Computed values

Compound; Space group; System; Functional; Remark; Result; observed
Ti3AlN; Pm-3m; (111) surface, ending in N over Ti3Al and, on the other side, ending in Ti3Al over N; r2SCAN meta-GGA; -; "mean surface energy 2.25 J/m²; mean tensile surface stress averaged over directions 1.1 N/m"; -
CsCr3Se3; P63/m; -; r2SCAN meta-GGA; -; "electron density of states mass 3.3 m_e; effective density of conduction states at 300 K 1.5e+20 per cm³; distance to the next conduction band of its spin 0.02 eV; hole mass 6.9 m_e; hole density of states mass 9.5 m_e; effective density of valence states at 300 K 7.3e+20 per cm³"; -
monoclinic LiBrF4; C2/c; -; r2SCAN meta-GGA; -; "nearest neighbours (Br–F) 1.91 Å; nearest neighbours (Li–F) 1.95 Å"; -
tetragonal Ga2Pd2Sr; P4/nmm; (103) facet; r2SCAN meta-GGA; -; surface energy 0.93 J/m2; -
Rb2FeF5; Pnma; at 300 K; r2SCAN+U; -; "lattice thermal conductivity (a) 0.73 W/(m K); lattice thermal conductivity (b) 1.2 W/(m K); lattice thermal conductivity (c) 0.61 W/(m K)"; -
scheelite-type zirconium(IV) silicate; -; -; HSE06 hybrid DFT; -; calculated band gap 5.98 eV; ZrSiO4 (amorphous): band gap 6.0 eV
RbIn2TiI6; P1; -; r2SCAN+U+rVV10; -; energy of formation -0.85 eV/atom; -
P4/mmm CoPt (001) on top of R-3m MgAl2Se4 (0001), fit 2; -; -; r2SCAN+rVV10 with HSE06 band edges; this method failed a lab check: a barrier's change between two metals on one substrate; "electron barrier 0.392 eV; hole barrier 1.57 eV"; -
cubic Sc6YSe8; Fm-3m; -; r2SCAN meta-GGA; -; "least plasma energy over polarisations 4.13 eV; ratio of the second-greatest to the greatest of the three principal plasma energies 1; share of sunlight that a flat surface absorbs 51 %; transmittance of daylight through a film 10 nm thick 90 %; plasmonic quality −ε1/ε2 at 633 nm 0.00; reflectance at 633 nm 12 %"; -
hexagonal GaPtZr; P-62c; (11-22) facet; r2SCAN meta-GGA; -; "adsorption energy of H by r2SCAN -0.83 eV; adsorption energy of S by r2SCAN -2.765 eV; adsorption energy of H less that of S by r2SCAN 1.94 eV"; -
monoclinic Al2Ni4LaCa2; C2/m; -; r2SCAN meta-GGA; metallic, and in good metals electrons carry most of the heat; "bulk over shear modulus 2.56; longitudinal sound speed 4.65 km/s; transverse sound speed 2.36 km/s; mean sound speed 2.64 km/s; Debye temperature 295 K; minimum lattice thermal conductivity 0.73 W/(m K)"; -
cubic Co2V4N; Fd-3m; neutral Co monovacancy, Co-rich; r2SCAN meta-GGA; -; defect formation energy 1.31 eV; -
delafossite copper scandium oxide; R-3m; O monovacancy; DD-RSH-CAM; -; "transition level above valence band (+2/+1) 1.02 eV; transition level below conduction band (+2/+1) 3.59 eV; transition level above valence band (+1/0) 1.69 eV; transition level below conduction band (+1/0) 2.92 eV"; -
monoclinic LiSr2BeB3O8; P21/c; -; r2SCAN meta-GGA; -; "vibrational free energy (50 K) 101 meV/atom; vibrational free energy (100 K) 99 meV/atom; vibrational free energy (200 K) 92 meV/atom; vibrational free energy (298 K) 78 meV/atom; vibrational free energy (600 K) 7 meV/atom; vibrational free energy (1000 K) -137 meV/atom"; -
tetragonal TlLiS; P4/nmm; Tl interstitial; HSE06 hybrid DFT; further charges may be stable; "transition level above valence band (+1/-1) 1.31 eV; transition level below conduction band (+1/-1) 0.20 eV"; -
cubic SnIn3; Pm-3m; (111) facet, 8.1 Å film; r2SCAN+SOC; doubtful; work function 3.98 eV; -
orthorhombic CuNi; Pmma; -; r2SCAN meta-GGA; -; "shear modulus 66.7 GPa; Young's modulus 179 GPa; Poisson ratio 0.34; density 9.28 g/cm³; hydrostatic bulk modulus 187 GPa; universal anisotropy index 0.33"; Cu0.5Ni0.5 (alloy, Fm-3m): Young's modulus 200 GPa (film, homogeneous annealed foil, (111) texture, in-plane, microtensile test)
Ta2SnVS8; Pmm2; -; PBEsol+DMFT; -; "largest lasting moment of a d shell in the paramagnet 1.135 μB; largest instantaneous moment of a d shell 2.059 μB; mass enhancement of the quasiparticles 1.814"; -
monoclinic K3SbO4; P2/c; -; r2SCANh, of the electrons alone, at long wavelengths; -; "birefringence 0.075; refractive index 1.708"; -
orthorhombic AlNa3P2; Ibam; -; perturbation theory (r2SCAN); -; electronic permittivity, as AMSET was given it 5.7; -
UIrGa5; P4/mmm; (001) surface, ending in half a plane of Ir over 2 Ga; r2SCAN meta-GGA; -; outer atoms move out from slab middle (Ir) -0.68 Å; -
monoclinic Tl2LaAcTe3Se; Cm; Cm order with 50% unlike pairs; B3LYP; doubtful: it includes the strain energy of another functional's geometry; energy relative to the Pm order 3.136 meV/atom; -
hexagonal BiBa3Na3As2; P-62m; -; r2SCAN+rVV10; -; "electron mass (in the ab plane) 0.58 m_e; electron mass (along c) 0.20 m_e"; -
orthorhombic C8H12MnN2O4S; Pmc21; -; r2SCAN+rVV10; -; "electrons per atom (filled shells, N 2p) 4.0; band centre from the valence band top (filled shells, N 2p) -6.14 eV; electrons per atom (filled shells, H 1s) 0.6; band centre from the valence band top (filled shells, H 1s) -6.52 eV; electrons per atom (filled shells, Mn 3d) 5.2; band centre from the valence band top (filled shells, Mn 3d) -1.76 eV"; -